Computed values

r²SCAN gives LuNiP (Pnma) a volume of the conventional unit cell (12 atoms) of 180.4 Å³.
MACE-MPA-0+D3(BJ) (machine-learned potential) predicts that YbBr2 (P-3m1) has a volume of the conventional unit cell of 95.11 Å³, a number of formula units Z of 1 and a volume per atom of 31.70 Å³.
r²SCAN gives ZrCo2SiGe (I4mm) a volume of the conventional unit cell (30 atoms) of 414.5 Å³.
PBEsol predicts that Ge5STe4 (R-3m) has a volume of the conventional unit cell (hexagonal axes) of 727.6 Å³ and a number of atoms in the cell of 30.
PET-MAD-S 1.6 (machine-learned potential) gives Pb2HfSe4 (I4/mmm) a volume of the conventional unit cell of 406.0 Å³ and a number of atoms in the cell of 14.
PBE+D3(BJ) gives WMoS3Se (Cm) a volume of the conventional unit cell of 430.8 Å³ and a number of formula units Z of 4.
r²SCAN gives KPtSn (Pnma) a volume of the conventional unit cell (12 atoms) of 293.0 Å³.
LDA predicts that AlN (Fm-3m) has a volume of the conventional unit cell (8 atoms) of 64.17 Å³.
PET-MAD-S 1.6 (machine-learned potential) gives Al6PAs5 (C222) a volume of the conventional unit cell of 540.4 Å³ and a number of formula units Z of 2.
PBEsol predicts that D03 Ta3W (Fm-3m) has a volume of the conventional unit cell of 273.4 Å³ and a number of atoms in the cell of 16.
AM05 predicts that W5MoN6 (P3m1) has a volume of the conventional unit cell (Z = 1) of 137.7 Å³.
rev-vdW-DF2 gives alpha-GeSe a volume of the conventional unit cell of 188.7 Å³ and a number of formula units Z of 4.